Simulation summary

compound  symmetry  theory  heat of formation [eV atom⁻¹]
C2CrNaO6  No. 148  r2SCAN+U  -1.92
AlAu2Mg  No. 225  PBEsol  -0.50
CsTe4Y  No. 125  r2SCAN+rVV10  -1.13
CaCu17Mg  No. 160  r²SCAN  -0.02